When CdIn2SiO6 (P-6m2) is calculated with SevenNet-l3i5 (machine-learned potential), the conventional cell volume is 131.7 Å³, the number of atoms in the cell is 10 and the volume per atom is 13.17 Å³.